BaPu2O4 (barium plutonium oxide) in Fd-3m, no. 227; r2SCAN+U; mean Bader charge (Ba) 1.54 e; mean Bader charge (Pu) 2.03 e; mean Bader charge (O) -1.40 e
FrIrTeO6 in Imma, no. 74; r2SCAN meta-GGA; energy above hull 0.0 meV/atom; density 8.00 g/cm³; formation energy with spin-orbit coupling -1.174 eV/atom
intermetallic LaPd4Al6 in P-6m2, no. 187; r2SCAN meta-GGA; resistivity times mean free path along worst axis 20.3 ×10⁻¹⁶ Ω m²
Mg2SnO4 in Pbam, 119Sn Mössbauer spectrum; r2SCAN meta-GGA; isomer shift against CaSnO3 or SnO2 (Sn) 0.15 mm/s; quadrupole splitting (Sn) -0.49 mm/s; field gradient Vzz (Sn) 5.46 ×10²¹ V/m²; field gradient's asymmetry (Sn) 0.68
calcium zirconate in R3c, no. 161, neutral vacancy on the O sublattice, O-rich; r2SCAN meta-GGA; formation energy 7.09 eV
Ga3AlP2SbAs in P1, no. 1, at 1 GPa; ωB97X; computed smallest direct gap 5.282 eV
indium monosulfide in P63/mmc, no. 194; r2SCAN+SOC; undoped Seebeck coefficient (a, 900 K) -614 μV/K
Li3InRh2O6 (lithium indium rhodium oxide) in C2/m, no. 12; r2SCAN meta-GGA; field gradient Vzz (In) 5.02 ×10²¹ V/m²; field gradient's asymmetry (In) 0.02; quadrupole coupling size (In) 93.7 MHz; highest NQR line (In) 15.6 MHz; field gradient Vzz (Rh) 0.33 ×10²¹ V/m²; field gradient's asymmetry (Rh) 0.49